Calculated properties

Ca4SbAsSe [P3m1] | SevenNet-0 (machine-learned potential) | unit cell volume: 232.7 Å³ | number of formula units Z: 1
Hf₂RuN₃ [I4/mmm] | DFT (r2SCAN) | unit cell volume (Z = 2): 134.3 Å³ | volume per atom: 11.19 Å³
Mg3HfO5 [Pmma] | DFT (r2SCAN) | unit cell volume (Z = 8): 781.9 Å³ | volume per atom: 10.86 Å³
TaRu₂Co [P4/mmm] | DFT-PBEsol | unit cell volume (4 atoms): 53.92 Å³
TiNb [I4/mmm] | HISS | unit cell volume: 279.9 Å³ | number of atoms in the cell: 16
α-cristobalite SiO₂ [P4₁2₁2] | SevenNet-0 (machine-learned potential) | unit cell volume: 184.3 Å³ | number of atoms in the cell: 12
ordered ZnIn₁.₅Ga₀.₅O₄ [R3̄m] | DFT-PBEsol | unit cell volume (hexagonal axes, 42 atoms): 508.5 Å³
BaZrS₃ [C2/m] | hybrid DFT (HSE06) | unit cell volume (Z = 4): 521.7 Å³